DFT results

At the r2SCAN level, V2RhIr (Amm2, no. 38) shows an EFG Vzz (V) of -3.73 ×10²¹ V/m², a V quadrupolar asymmetry parameter ηQ of 0.35, a size of the V NMR quadrupolar coupling CQ of 4.68 MHz, a highest pure quadrupole resonance frequency of vanadium of 0.991 MHz, an EFG Vzz (Rh) of -1.57 ×10²¹ V/m² and a Rh quadrupolar asymmetry parameter ηQ of 0.63. At the r2SCAN level, fluorite-type americium dioxide (+1.5% isotropic strain within the (001) plane) shows a maximum spin magnetic moment on a single atom of 5.366 μ_B, an elastic strain energy of 6.607 meV per atom and an average in-plane normal stress (+ tensile, − compressive) of 5.683 GPa. At the r2SCAN level, the (001) surface of La2CuAu2 (C2/m) shows a surface energy of 0.86 J/m^2. According to r2SCAN+U, LiFeTi2O6 (R3) has a site magnetic moment (max.) of 3.94 μ_B, a magnetic polarization J of 0.00 T and an E(lowest non-FM order) − E(FM) of -2 meV per magnetic atom. At the BEEF-vdW level, an iodine-for-selenium substitution (site 2 of 7) in ordered VPtS0.5Se3.5 (Pm, no. 6) (sublattice concentration 1/14) (remark: doubtful: it includes the strain energy of another functional's geometry) shows a ΔE_sub of 0.02 eV. According to r2SCAN, LaIn2S4 (Cmcm, no. 63) has an EFG Vzz (La) of -10.6 ×10²¹ V/m², a La quadrupolar asymmetry parameter ηQ of 1, a size of the La NMR quadrupolar coupling CQ of 52.6 MHz, a highest pure quadrupole resonance frequency of lanthanum of 10.1 MHz, an EFG Vzz (In) of -8.63 ×10²¹ V/m² and an In quadrupolar asymmetry parameter ηQ of 0.15. According to BEEF-vdW, ScTiFe4 (F-43m, no. 216) (remark: doubtful; without LO-TO splitting) has a highest Γ-point phonon frequency of 368 cm-1. At the r2SCAN level, Lu2Fe12P7 (P-6, no. 174) shows a Lu 5d projected DOS at the Fermi level (states/eV per Lu atom) of 0.27, a Lu 4f projected DOS at the Fermi level (states/eV per Lu atom) of 0.004, a Fe 3d projected DOS at the Fermi level (states/eV per Fe atom) of 0.76 and a P 3p projected DOS at the Fermi level (states/eV per P atom) of 0.098.